LaCu2BiO2Se2 [Cmm2]
functional: M05
calculated E_g (direct): 2.699 eV
median photon energy hν for optical transitions: 6.886 eV

SnLa2MgO6 [R-3, no. 148], under uniaxial strain of +0.8% in the [0001] direction
functional: HISS
calculated E_g (direct): 7.323 eV
ΔE vs. the undeformed cell: 0.602 meV atom⁻¹
uniaxial stress σ (positive in tension): 1.863 GPa

GaIn2AsSb2 [P-4m2, no. 115], external pressure of 8 GPa
functional: LDA
remark: doubtful: the gap is so narrow that the bands may be crossed or inverted
calculated E_g (direct): 0.075 eV

ScSnBr5 [Immm]
functional: HSE06
calculated E_g (direct): 3.236 eV